First-principles data

La-Ir-Ga compound LaIrGa₂ in No. 11; r²SCAN; N(EF) with SOC: 0.53 per eV per atom
Ca-Cu-Au compound Ca₃Cu₂Au₉ in No. 71; r²SCAN; N(EF) with SOC: 0.24 per eV per atom
TaSi in P213; r²SCAN; N(EF) with SOC: 0.30 per eV per atom; cohesive energy per atom with spin-orbit coupling (SOC): 6.55 eV/atom
Sr-Pt-Ag compound Sr₂PtAg in No. 11; r²SCAN; N(EF) with SOC: 0.38 per eV per atom
Sr-Pt compound Sr₇Pt₃ in No. 62; r²SCAN; N(EF) with SOC: 0.50 per eV per atom
LiSrPu2N4 in Cmcm; r²SCAN; N(EF) with SOC: 0.34 per eV per atom
Ni3PtTe8 in C2/m; r2SCAN+rVV10; N(EF) with SOC: 0.53 per eV per atom
Y5Al2Te in I4/mcm; r²SCAN; N(EF) with SOC: 0.86 per eV per atom
Mg2In6Bi in C2/m; r²SCAN; N(EF) with SOC: 0.44 per eV per atom
MgIn6Sn5 in Cmmm; r²SCAN; N(EF) with SOC: 0.45 per eV per atom
V-Co-Pt compound VCoPt₁₄ in No. 123; r²SCAN; N(EF) with SOC: 1.14 per eV per atom; cohesive energy per atom with spin-orbit coupling (SOC): 5.25 eV/atom
Sr-Tl-In compound Sr₈TlIn₂ in No. 12; r²SCAN; N(EF) with SOC: 0.30 per eV per atom